orthorhombic VTiP₂ (Imm2, no. 44); r2SCAN; unit cell volume (Z = 2): 115.3 Å³; volume per atom: 14.41 Å³
monoclinic RuCu₃F₈ (P2₁, no. 4); r²SCAN+U; volume of the unit cell: 297.6 Å³; number of atoms in the cell: 24
tetragonal lead metastannate (PbSnO₃) (I4/m, no. 87); PBEsol; unit cell volume (Z = 8): 680.8 Å³; volume per atom: 17.02 Å³
trigonal Sn₂SrSi₂ (P3̄m1, no. 164); PET-OMAD-S (machine-learned potential); unit cell volume (5 atoms): 128.0 Å³; volume per atom: 25.59 Å³